Computed values

crystal & symmetry & case & functional & result \\
\hline
Si (elemental silicon) & C2/m & at 600 K & DFT (r2SCAN) & median mean free path of heat carriers 120 nm; median velocity of the phonons responsible for heat conduction 4.3 km s⁻¹; median lifetime of heat-carrying phonons 25 ps \\
Fr4 P2 Zn1 & R-3m & - & r2SCAN+rVV10 shifted to the HSE06 gap & refractive index n (λ → ∞) 2.36; electronic dielectric constant 5.58; optical constant n at 589 nm 2.96; long-wavelength birefringence 0.192; birefringence at 589 nm 0.131; absorption threshold for vertical transitions at α = 1 μm⁻¹ 2.12 eV \\
BaCdGa4O8 & Imm2 & - & r2SCANh & electronic dielectric constant 3.42; lowest optical phonon frequency ω_opt(Γ) 80 cm^-1; maximum phonon frequency ω_max at Γ (with NAC) 810 cm^-1 \\
NiAuSn2 & P-3m1 & - & DFT (r2SCAN) & bulk modulus 110 GPa \\